According to PET-OMat-S (machine-learned potential), Ga3N2As (space group Imm2) has a cell volume (12 atoms) of 180.0 Å³. At the PBE level, Nb5C4S (space group R-3m) shows a volume of the conventional unit cell (hexagonal axes) of 805.8 Å³, a number of formula units Z of 6 and a volume per atom of 13.43 Å³.